Calculated properties

Ga3Ti3V2 [P63/mcm, #193] | r2SCAN | Ti 3d PDOS at EF (states/eV/Ti atom): 0.55 | V 3d PDOS at EF (states/eV/V atom): 0.45 | Ga 4s PDOS at EF (states/eV/Ga atom): 0.004 | Ga 4p PDOS at EF (states/eV/Ga atom): 0.079